| crystal | space group | theory | remark | result |
|---|---|---|---|---|
| SrSc2IrO6 | Pnma, No. 62 | r2SCAN | - | volume of the conventional unit cell 1000 Å³; number of formula units Z 8; volume per atom 12.50 Å³ |
| KSc2InSe4 | P63/mmc, No. 194 | r2SCAN+rVV10 | - | volume of the conventional unit cell (16 atoms) 405.0 Å³ |
| Na2PbZnF6 | Fm-3m | r2SCAN | - | volume of the conventional unit cell (Z = 4) 665.7 Å³ |
| Mg3ZnSnSiO8 | R3m | r2SCAN+D3(BJ)-ATM | - | volume of the conventional unit cell (hexagonal axes) 435.5 Å³; number of formula units Z 3; volume per atom 10.37 Å³ |
| TiTaC2 | P4/mmm, No. 123 | PBEsol | - | volume of the conventional unit cell 41.92 Å³; number of atoms in the cell 4 |
| ZrPt3Se8 | P2/m, No. 10 | PBE+D3(BJ) | - | volume of the conventional unit cell (Z = 1) 256.4 Å³; volume per atom 21.37 Å³ |
| GeC | R-3m, No. 166 | LDA | - | volume of the conventional unit cell (hexagonal axes) 144.1 Å³; number of atoms in the cell 12; volume per atom 12.01 Å³ |
| Pd8Al | I4/mmm | r2SCAN | - | volume of the conventional unit cell (Z = 2) 264.8 Å³; volume per atom 14.71 Å³ |
| Sn2CdBr6 | P-31m, No. 162 | LDA | - | volume of the conventional unit cell (9 atoms) 262.7 Å³; volume per atom 29.19 Å³ |
| In3Te4 | R-3m, No. 166 | LDA | - | volume of the conventional unit cell (hexagonal axes, Z = 3) 619.9 Å³ |
| C5As4 | R3c, No. 161 | BEEF-vdW | - | volume of the conventional unit cell (hexagonal axes, 54 atoms) 1590 Å³ |
| CaCeAg2Br8 | P2/m | r2SCAN+rVV10 | - | volume of the conventional unit cell (12 atoms) 367.7 Å³ |
| ordered Cs1.5Na0.5Cd2Te3 | C2, No. 5 | r2SCAN+rVV10 | - | volume of the conventional unit cell 1032 Å³; number of atoms in the cell 28; volume per atom 36.85 Å³ |
| BaLaInO4 | P21/c, No. 14 | r2SCAN | - | volume of the conventional unit cell (Z = 4) 456.7 Å³ |
| Ni2Cu5 | R-3m | r2SCAN | - | volume of the conventional unit cell (hexagonal axes) 234.8 Å³; number of formula units Z 3; volume per atom 11.18 Å³ |
| InGeTe2 | P4/mmm, No. 123 | mBEEF | - | volume of the conventional unit cell 110.6 Å³; number of atoms in the cell 4 |
| ErHfZnSi2 | C2/m, No. 12 | r2SCAN | - | volume of the conventional unit cell (20 atoms) 359.8 Å³; volume per atom 17.99 Å³ |
| KOCN | Pnma | PBEsol | - | volume of the conventional unit cell 313.6 Å³; number of formula units Z 4 |
| B1 YbAs | - | r2SCAN+D4 | - | volume of the conventional unit cell (8 atoms) 190.6 Å³ |
| AuInSn | Cm, No. 8 | PBEsol | - | volume of the conventional unit cell (18 atoms) 442.0 Å³ |
| Ba4Au | Pm-3m, No. 221 | SevenNet-0 (machine-learned potential) | - | volume of the conventional unit cell (5 atoms) 279.4 Å³ |
| Pb2NbO2(SeO3)2Cl | P21, No. 4 | BEEF-vdW | - | volume of the conventional unit cell 501.5 Å³; number of formula units Z 2 |
| AgAlSi2O6 | C2/c | r2SCAN | - | volume of the conventional unit cell (Z = 4) 522.8 Å³ |
| Ti4AlGe | I422 | HSE06 | - | volume of the conventional unit cell (Z = 2) 196.3 Å³ |
| MnAuSi2 | P4/nmm, No. 129 | r2SCAN | - | volume of the conventional unit cell 1050 Å³; number of formula units Z 20 |
| baddeleyite-type HfO2 | - | SevenNet-0+D3(BJ) (machine-learned potential) | - | volume of the conventional unit cell (Z = 4) 136.6 Å³ |
| ordered Sn0.5Ge0.5Te2 | P-3m1, No. 164 | vdW-DF-C09 | - | volume of the conventional unit cell 177.5 Å³; number of atoms in the cell 6 |
| CrFeAs2 | Pmc21, No. 26 | PBE | doubtful | volume of the conventional unit cell (8 atoms) 119.0 Å³ |
| CaPb4S5 | Immm, No. 71 | PET-MAD-S 1.6 (machine-learned potential) | - | volume of the conventional unit cell (Z = 2) 523.6 Å³; volume per atom 26.18 Å³ |
| Sn3GeTe4 | R3m, No. 160 | PBEsol | - | volume of the conventional unit cell (hexagonal axes) 727.7 Å³; number of formula units Z 3; volume per atom 30.32 Å³ |
| Zr2AuAg | P4/mmm, No. 123 | PBEsol | - | volume of the conventional unit cell 76.08 Å³; number of atoms in the cell 4 |
| Ni2GeSi | P21/m | PBEsol | - | volume of the conventional unit cell 99.83 Å³; number of atoms in the cell 8 |